## Hf3O3N2 (space group Cm), Mn on Hf's site, site 2a at 0.05 0 0.68, in the growth that favours it most
r²SCAN with HSE06 band edges results
defect formation energy of the -3 charge state for E_F at the valence band edge: 12.10 eV

## TlBa2NbO6 (space group C2/m), (11-1) surface
DFT-r2SCAN results
surface formation energy: 1.02 J m⁻²

## V2FeIr9 (space group P4/mmm)
r²SCAN + SOC results
orbital moment μ_L of Fe for spins parallel to the a axis: 0.078 μB
orbital moment per V atom (M ∥ c): -0.008 μB

## BaAl2Si2 (space group Cmcm)
r²SCAN + SOC results
remark: The undoped crystal's own electrons and holes change the coefficient by 10 μV/K or more up to 10²¹ per cm³ at 300 K, up to 10²¹ at 600 K and up to 10²¹ at 900 K, and the second set's often at heavier doping and lower temperature too. Those values, of which some even have their sign reversed, hang on the overlap, and on giving electrons and holes the same relaxation time. r2SCAN can close a real gap
Seebeck coefficient S_a of the undoped material at room temperature: -22 μV/K
Seebeck coefficient S_a of the undoped material at 600 K: -32 μV/K
Seebeck coefficient S_a of the undoped material at 900 K: -38 μV/K
undoped b-axis Seebeck coefficient at 900 K: 29 μV/K